When sulvanite NbCu$_3$Te$_4$ (P$\bar{4}$3m, No. 215) is calculated with PBEsol, the cell volume V (Z = 1) is 201.4 Å³.
We ran r2SCAN on orthorhombic HfZrB$_4$ (Pmmm, No. 47) and found that its conventional cell volume (6 atoms) is 60.43 Å³.
We ran r2SCAN on Sc6FeBi2 (P-62m) and found that its cell volume V is 207.8 Å³ and its number of formula units Z is 1.
When hexagonal Ag$_6$In$_2$SnSb (P$\bar{6}$m2, No. 187) is calculated with PBEsol, the unit cell volume is 212.0 Å³, the number of formula units Z is 1 and the volume per atom is 21.20 Å³.
We ran r2SCAN+SOC on cubic Ag$_4$Br$_3$I (Pm$\bar{3}$m, No. 221) and found that its unit cell volume is 203.0 Å³ and its number of formula units Z is 1.
We ran r2SCAN+rVV10 on monoclinic K$_3$La$_2$NdTe$_6$ (C2/m, No. 12) and found that its cell volume V is 909.1 Å³, its number of atoms in the cell is 24 and its volume per atom is 37.88 Å³.
When cubic NiGaSi (F$\bar{4}$3m, No. 216) is calculated with r2SCAN, the unit-cell volume is 166.1 Å³ and the number of formula units Z is 4.
We ran SevenNet-l3i5 (machine-learned potential) on monoclinic Cs$_3$Au$_2$I (C2/c, No. 15) and found that its unit cell volume is 1280 Å³, its number of formula units Z is 4 and its volume per atom is 53.32 Å³.